Calculated properties

Calculations on Nb₃I₇Br (Cm, no. 8) with r2SCAN+rVV10 yield an absolute local spin moment on Nb including SOC of 0.18 Bohr magnetons.
With r2SCAN, we obtain for KRhNp2S4 (Cmcm) an absolute local spin moment on Rh including SOC of 0.31 Bohr magnetons and an absolute local spin moment on Np including SOC of 3.23 Bohr magnetons.
With r2SCAN, we obtain for Cs2Ac2PuO6 (C2/m) an absolute local spin moment on Pu including SOC of 3.39 Bohr magnetons and a total spin magnetization with SOC of 3.86 μB per formula unit.
With r2SCAN+rVV10, we obtain for PaPbNa₂Cl₈ (P2/m, no. 10) an absolute local spin moment on Pa including SOC of 0.86 Bohr magnetons and a total spin magnetization with SOC of 0.93 μB per formula unit.
With r2SCAN, we obtain for W2Mo8Cr (C2/m) an absolute local spin moment on Cr including SOC of 1.13 Bohr magnetons.
Calculations on Sn₃Co₂Y₃ (Cmcm, no. 63) with r2SCAN yield an absolute local spin moment on Co including SOC of 1.48 Bohr magnetons.
Calculations on UCaTlCl₆ (P3̄1c, no. 163) with r2SCAN+U yield an absolute local spin moment on U including SOC of 2.61 Bohr magnetons and a total spin magnetization with SOC of 2.90 μB per formula unit.
Calculations on NpY₃Rb₃O₈ (R3̄m, no. 166) with r2SCAN+U yield an absolute local spin moment on Np including SOC of 2.47 Bohr magnetons and a total spin magnetization with SOC of 2.86 μB per formula unit.
With r2SCAN+rVV10, we obtain for Pa₂MnTl₂S₆ (C2/m, no. 12) an absolute local spin moment on Mn including SOC of 4.38 Bohr magnetons, an absolute local spin moment on Pa including SOC of 0.76 Bohr magnetons and a total spin magnetization with SOC of 3.16 μB per formula unit.
With r2SCAN, we obtain for SnV₆Si (Pm3̄, no. 200) an absolute local spin moment on V including SOC of 0.17 Bohr magnetons and a total spin magnetization with SOC of 1.39 μB per formula unit.
With r2SCAN, we obtain for Bi₂CmO₄Br (P4/mmm, no. 123) a magnitude of the Cm spin magnetic moment with spin-orbit coupling of 6.31 Bohr magnetons.
Calculations on PuPa₂Ca₃N₆ (C2/m, no. 12) with r2SCAN yield an absolute local spin moment on Pa including SOC of 0.14 Bohr magnetons and an absolute local spin moment on Pu including SOC of 4.12 Bohr magnetons.
With r2SCAN, we obtain for Ir₉RuCo₂ (P4/mmm, no. 123) an absolute local spin moment on Co including SOC of 2.00 Bohr magnetons.
With r2SCAN+rVV10, we obtain for PuTe₂ (P4/nmm, no. 129) an absolute local spin moment on Pu including SOC of 4.90 Bohr magnetons and a total spin magnetization with SOC of 4.96 μB per formula unit.
Calculations on TaSrBa₂O₆ (P2₁/c, no. 14) with r2SCAN yield an absolute local spin moment on O including SOC of 0.16 Bohr magnetons and a total spin magnetization with SOC of 1.00 μB per formula unit.
Calculations on WVNbTa (Pmmm, no. 47) with r2SCAN yield an absolute local spin moment on V including SOC of 1.44 Bohr magnetons.
With r2SCAN, we obtain for InAuRh₂ (P4/mmm, no. 123) an absolute local spin moment on Rh including SOC of 0.33 Bohr magnetons and a total spin magnetization with SOC of 0.67 μB per formula unit.
With r2SCAN, we obtain for Co₃V₃Ta₆C₂ (Imm2, no. 44) an absolute local spin moment on Co including SOC of 1.22 Bohr magnetons and a total spin magnetization with SOC of 3.71 μB per formula unit.
Calculations on TlCeCdTe3 (Cmcm) with r2SCAN+rVV10 yield an absolute local spin moment on Ce including SOC of 1.04 Bohr magnetons.
With r2SCAN, we obtain for V₂PaLi₃S₆ (C2/m, no. 12) an absolute local spin moment on V including SOC of 2.22 Bohr magnetons.
Calculations on CrTe₂ (P6₃mc, no. 186) with r2SCAN+rVV10 yield an absolute local spin moment on Cr including SOC of 2.96 Bohr magnetons, an absolute local spin moment on Te including SOC of 0.20 Bohr magnetons and a total spin magnetization with SOC of 2.54 μB per formula unit.
With r2SCAN, we obtain for NpAlBa₂S₆ (Fm3̄m, no. 225) an absolute local spin moment on Np including SOC of 2.12 Bohr magnetons and a total spin magnetization with SOC of 1.87 μB per formula unit.
Calculations on HfFeTl₂O₆ (R3, no. 146) with r2SCAN+U yield an absolute local spin moment on Fe including SOC of 3.96 Bohr magnetons.
With r2SCAN, we obtain for IrTa₈Ti₂ (C2/m, no. 12) an absolute local spin moment on Ti including SOC of 0.24 Bohr magnetons.